r²SCAN with HSE06 band edges predicts that As-site C (C_As) in ZnAlAsS (#160) (in the growth that favours it most) has a formation energy for EF in the middle of the band gap of 1.09 eV.